First-principles data

| formula | symmetry | method | remark | result |
|---|---|---|---|---|
| ZrVC2 | R-3m | DFT (PBEsol) | - | unit-cell volume (hexagonal axes) 127.8 Å³; number of formula units Z 3 |
| ScPtBi | F-43m | r²SCAN+rVV10 | - | unit cell volume (12 atoms) 269.8 Å³; volume per atom 22.48 Å³ |
| orthorhombic Ni9Sr2Ge | Cmmm, no. 65 | r2SCAN meta-GGA | - | cell volume V 344.4 Å³; number of atoms in the cell 24; volume per atom 14.35 Å³ |
| Bi2Se3 | C2/c | MACE-MPA-0+D3(BJ) (machine-learned potential) | - | unit-cell volume (20 atoms) 556.7 Å³ |
| MgHg3S4 | I-42m | PET-OMat-S+D3(BJ) (machine-learned potential) | - | cell volume V (16 atoms) 398.6 Å³ |
| monoclinic ZrHfAg2Sc2S8 | C2/m, no. 12 | HSE06 hybrid DFT | - | cell volume V 617.2 Å³; number of formula units Z 2 |
| orthorhombic CuYOS | Pmm2, no. 25 | DFT (PBE) | - | unit cell volume 69.56 Å³; number of atoms in the cell 4 |
| tetragonal CuMnCeGe2 | I-4m2, no. 119 | TM | - | cell volume 172.5 Å³; number of atoms in the cell 10; volume per atom 17.25 Å³ |
| cubic GeTe | Fm-3m, no. 225 | DFT (PBEsol) | - | volume of the unit cell (8 atoms) 206.4 Å³ |
| triclinic CuAgSF6 | P1, no. 1 | r²SCAN+rVV10 | - | unit cell volume (18 atoms) 262.1 Å³ |
| tetragonal MoTiSi | I41md, no. 109 | PET-OMat-S (machine-learned potential) | - | cell volume V 196.2 Å³; number of atoms in the cell 12; volume per atom 16.35 Å³ |
| CdSiP2 chalcopyrite | - | vdW-DF-cx | - | unit cell volume (Z = 4) 337.0 Å³ |
| HfSi3O8 | P3m1 | MACE-MPA-0 (machine-learned potential) | - | unit-cell volume 240.4 Å³; number of formula units Z 1 |
| orthorhombic Pd4NiSe | Cmmm, no. 65 | DFT (PBEsol) | - | unit cell volume 361.7 Å³; number of formula units Z 4 |
| Sr4P2BrI | R-3m | r2SCAN meta-GGA | - | unit cell volume (hexagonal axes, 24 atoms) 800.7 Å³ |
| monoclinic BiSb3S6 | Cm, no. 8 | rVV10 | - | cell volume (20 atoms) 529.0 Å³ |
| monoclinic SrTeO3 | P21/c, no. 14 | r2SCAN meta-GGA | - | unit cell volume 343.4 Å³; number of atoms in the cell 20 |
| LiRhBi2 | P-3m1 | r2SCAN meta-GGA | - | volume of the conventional unit cell (Z = 1) 90.64 Å³; volume per atom 22.66 Å³ |
| rock-salt KF | - | PBEsol, at 300 K with vibrations, on the crystal relaxed again in that | - | cell volume V 155.0 Å³; number of atoms in the cell 8; volume per atom 19.37 Å³ |
| Nb3Cu | Pm-3n | HSE06 hybrid DFT | - | conventional cell volume (Z = 2) 132.1 Å³ |
| Ag2PtZrO5 | Pnma | r2SCAN meta-GGA | - | conventional cell volume 477.7 Å³; number of formula units Z 4; volume per atom 13.27 Å³ |
| cubic NiPtSi | F-43m, no. 216 | MACE-MPA-0 (machine-learned potential) | - | volume of the unit cell 169.4 Å³; number of atoms in the cell 12; volume per atom 14.12 Å³ |
| monoclinic SrTeH6 | C2/m, no. 12 | DFT (PBEsol) | doubtful | cell volume 328.5 Å³; number of atoms in the cell 16 |
| orthorhombic PtIrHf | Cmcm, no. 63 | r2SCAN meta-GGA | - | unit-cell volume (Z = 4) 201.6 Å³; volume per atom 16.80 Å³ |